Computed values

SevenNet-0 (machine-learned potential) gives FePtNi2 (space group Pmm2) a conventional cell volume (12 atoms) of 147.0 Å³.
GGA-PBEsol gives Ag2AsN4P (space group I-4) a unit cell volume of 187.7 Å³ and a number of atoms in the cell of 16.
r²SCAN gives HfZr2C2 (space group P3m1) a conventional cell volume (10 atoms) of 155.8 Å³.
BEEF-vdW gives AsTe3Y4 (space group Cmmm) a unit cell volume of 457.5 Å³, a number of atoms in the cell of 16 and a volume per atom of 28.59 Å³.
MACE-MPA-0 (machine-learned potential) predicts that Ca2MnBiO6 (space group C2/m) (remark: not the ground state) has a unit cell volume (Z = 2) of 261.9 Å³.
r²SCAN predicts that AcPdPt2Ga2 (space group P-3m1) has a cell volume (6 atoms) of 117.5 Å³ and a volume per atom of 19.59 Å³.
r2SCAN+rVV10 predicts that NbTa2Te6 (space group C2/m) has a unit cell volume of 493.2 Å³ and a number of atoms in the cell of 18.
PBE+U gives Rb2NaFe2F7 (space group I4/mmm) a unit cell volume of 390.7 Å³, a number of atoms in the cell of 24 and a volume per atom of 16.28 Å³.
r²SCAN gives KSn2Ge3 (space group R-3m) a conventional cell volume (hexagonal axes, Z = 24) of 4445 Å³.
AM05 gives La2Cu3Ge (space group Pmm2) a unit cell volume (6 atoms) of 124.9 Å³.
r2SCAN+U predicts that Cu2MnO8Ti2 (space group C2) has a cell volume V of 277.7 Å³ and a number of atoms in the cell of 26.
GGA-PBEsol gives Nb4Pt3Ti (space group Cmmm) a volume of the unit cell of 257.1 Å³ and a number of atoms in the cell of 16.
GGA-PBEsol predicts that AsC2Hf4Si (space group P-6m2) has a cell volume of 122.4 Å³ and a number of atoms in the cell of 8.
PET-OMat-S (machine-learned potential) predicts that Ag3PTe4 (space group I-42m) has a unit cell volume (16 atoms) of 501.0 Å³ and a volume per atom of 31.31 Å³.
r²SCAN predicts that lanthanum vanadite (LaVO3) (space group C2/m) has a unit cell volume (20 atoms) of 240.2 Å³.
HSE gives As2Co2K (space group I4/mmm) a volume of the unit cell of 189.4 Å³ and a number of atoms in the cell of 10.